Calculations on WAl5 (#182) with PBEsol yield a lowest optical phonon at the zone centre (negative if imaginary) of 115.8 cm⁻¹, a mean linear thermal expansion coefficient at 300 K of 9.885 10⁻⁶/K, a thermal expansion coefficient across the c axis at 300 K of 10.23 10⁻⁶/K, a thermal expansion coefficient along the c axis at 300 K of 9.201 10⁻⁶/K, a mean Grüneisen parameter at 300 K of 1.633 and a heat capacity at constant pressure at 300 K of 134.28 J/(mol K).